Calculated properties

Within r2SCAN+rVV10, Zr$_{3}$Sb [#223] is found to have a share of sunlight that a flat surface absorbs of 39 %, a plasmonic quality −ε1/ε2 at 532 nm of 0.43, a reflectance at 532 nm of 58 % and a transmittance of daylight through a film 10 nm thick of 25 %.

Pb$_{2}$Ni$_{3}$Se$_{2}$ shandite was studied in r2SCAN+rVV10, where its share of sunlight that a flat surface absorbs equals 49 %, its plasmonic quality −ε1/ε2 at 1064 nm equals 0.00, its reflectance at 1064 nm equals 52 %, its transmittance of daylight through a film 10 nm thick equals 24 %, its contrast of the reflectance between polarisations at 1064 nm equals 11 points and its ratio of the second-greatest to the greatest of the three principal plasma energies equals 1.

Within r²SCAN, Pt$_{5}$Ba [#191] is found to have a share of sunlight that a flat surface absorbs of 35 %, a plasmonic quality −ε1/ε2 at 250 nm of 0.12, a reflectance at 250 nm of 38 %, a transmittance of daylight through a film 10 nm thick of 19 %, a contrast of the reflectance between polarisations at 250 nm of 2 points and a ratio of the second-greatest to the greatest of the three principal plasma energies of 0.80.

PdSrGe$_{3}$ [#107] was studied in r²SCAN, where its share of sunlight that a flat surface absorbs equals 41 %, its plasmonic quality −ε1/ε2 at 633 nm equals 0.06, its reflectance at 633 nm equals 51 %, its transmittance of daylight through a film 10 nm thick equals 31 %, its contrast of the reflectance between polarisations at 633 nm equals 20 points and its ratio of the second-greatest to the greatest of the three principal plasma energies equals 1.